Formula & Symmetry & Functional & Result \\
\hline
CaAl$_2$Sb$_2$ & R$\bar{3}$m & DFT (PBEsol) & unit cell volume (hexagonal axes, Z = 3) 420.1 Å³ \\
IrCo & C2/m & DFT (PBE) & unit cell volume (8 atoms) 102.5 Å³ \\
BaCN$_2$ & Pnma & r2SCAN+rVV10 & unit cell volume (Z = 4) 307.4 Å³ \\
Li$_2$PdH$_2$ & I4/mmm & vdW-DF-C09 & unit cell volume 96.90 Å³; number of formula units Z 2 \\
HgGaAlSiAs4 & P222 & hybrid DFT (HSE06) & unit cell volume 187.9 Å³; number of formula units Z 1 \\
MnCoPd3Ni3 & P-4m2 & SevenNet-l3i5 (machine-learned potential) & unit cell volume 103.5 Å³; number of atoms in the cell 8; volume per atom 12.94 Å³ \\
La2Ir4GaSi3 & P-4m2 & SevenNet-0 (machine-learned potential) & unit cell volume (10 atoms) 181.6 Å³ \\
Ta$_7$Au$_6$ & R$\bar{3}$m & PET-OMAD-S (machine-learned potential) & unit cell volume (hexagonal axes) 677.8 Å³; number of atoms in the cell 39 \\
ZrTa$_2$N$_3$ & I4/mmm & SevenNet-0 (machine-learned potential) & unit cell volume 138.9 Å³; number of atoms in the cell 12 \\
CsYTe$_3$O$_8$ & R$\bar{3}$ & RPBE & unit cell volume (hexagonal axes) 1505 Å³; number of atoms in the cell 78 \\
La3In2Ge & P-3m1 & MACE-MPA-0 (machine-learned potential) & unit cell volume (Z = 1) 175.4 Å³; volume per atom 29.23 Å³ \\
Ag2SiSe3 & Cm & DFT (PBEsol) & unit cell volume 287.7 Å³; number of formula units Z 2 \\
TaNbP$_2$ & Imm2 & DFT (PBE) & unit cell volume 127.7 Å³; number of formula units Z 2 \\
TiO$_2$ & C2/m & DFT (r2SCAN) & unit cell volume (18 atoms) 210.3 Å³ \\
Pr$_5$Bi$_4$Te & R$\bar{3}$m & rev-vdW-DF2 & unit cell volume (hexagonal axes, Z = 3) 1023 Å³ \\
ScRhAu$_2$ & P4/mmm & hybrid DFT (HSE06) & unit cell volume (Z = 1) 66.05 Å³; volume per atom 16.51 Å³ \\